Formula, Symmetry, Method, Unit cell volume (Z = 2) [Å³], Volume per atom [Å³]
Cs₂I₆Pd, I4/mmm, PBE, 796.6, 44.26